DFT results

Crystal; Symmetry; Functional; Result
Ti8V; I4/mmm, No. 139; PBEsol; "unit-cell volume 289.9 Å³; number of formula units Z 2"
NbCoRuIn; F-43m, No. 216; r²SCAN; unit-cell volume (Z = 4) 246.7 Å³
orthorhombic SiS2; Ibam; r2SCAN+D3(BJ); "unit-cell volume 289.7 Å³; number of formula units Z 4; volume per atom 24.14 Å³"
CdSc2S4; Fd-3m; r2SCAN+rVV10; "unit-cell volume 1238 Å³; number of formula units Z 8; volume per atom 22.10 Å³"
La2CoRuGe2; P-4m2, No. 115; r²SCAN; unit-cell volume (6 atoms) 127.9 Å³
(O2)Te16O32F30; P1, No. 1; HSE06; "unit-cell volume 1434 Å³; number of atoms in the cell 80"
LiScF4; I41/a, No. 88; r²SCAN; "unit-cell volume 248.2 Å³; number of formula units Z 4; volume per atom 10.34 Å³"
SrPt4Ge4; P42/nmc, No. 137; r²SCAN; unit-cell volume (Z = 2) 340.9 Å³
Cs2K2ZnBi2; R-3m, No. 166; SevenNet-0 (machine-learned potential); "unit-cell volume (hexagonal axes, Z = 3) 1119 Å³; volume per atom 53.30 Å³"
Li2Mg3F8; Cmce, No. 64; r²SCAN; "unit-cell volume 570.4 Å³; number of formula units Z 4"
In2Al4AsP3Sb2; C2, No. 5; HSE06; unit-cell volume (Z = 2) 605.0 Å³
HfZrAg10; I4/mmm, No. 139; HSE06; "unit-cell volume 443.1 Å³; number of formula units Z 2"
Au2AgSb; P4/mmm, No. 123; BLYP; "unit-cell volume (4 atoms) 87.12 Å³; volume per atom 21.78 Å³"
Ge2SnSiO8; Pmmm; r²SCAN; "unit-cell volume 116.5 Å³; number of formula units Z 1"
YAl3N4; P3m1, No. 156; r²SCAN; "unit-cell volume 97.23 Å³; number of atoms in the cell 8"
B2NAs; P3m1, No. 156; PBEsol; "unit-cell volume 38.48 Å³; number of formula units Z 1"
B1 DyAs; -; B3LYP; "unit-cell volume (8 atoms) 203.1 Å³; volume per atom 25.39 Å³"
MgAs2O6; C2/m; PBEsol; unit-cell volume (Z = 2) 224.3 Å³
CaSn(BO3)2; R-3, No. 148; r2SCAN+rVV10; unit-cell volume (hexagonal axes, Z = 3) 327.0 Å³
FeSbAs; Pmn21, No. 31; PBE; "unit-cell volume (6 atoms) 108.4 Å³; volume per atom 18.06 Å³"
Ti4C3; C2/m; r²SCAN; "unit-cell volume 161.6 Å³; number of formula units Z 2"
K5Cu3Br9; Cm; r2SCAN+rVV10; "unit-cell volume (34 atoms) 998.6 Å³; volume per atom 29.37 Å³"
TaRh2; Pnma, No. 62; PET-OMAD-S (machine-learned potential); "unit-cell volume (Z = 4) 177.0 Å³; volume per atom 14.75 Å³"
SrPd2P4; I4/mmm, No. 139; PET-MAD-S 1.6 (machine-learned potential); "unit-cell volume (14 atoms) 271.9 Å³; volume per atom 19.42 Å³"